formula; case; theory; remark; ΔE_f (charge state +1) [eV]; ΔE_f (charge state 0) [eV]; ΔE_f (charge state -1) [eV]
amorphous SiO2; As on O's site, mean over sites, Fermi level at the valence band's top, against black As and O2 molecules; r²SCAN; "the same calculation in HSE06 failed its lab check; a learned potential made the glass"; 4.78; 6.55; 10.74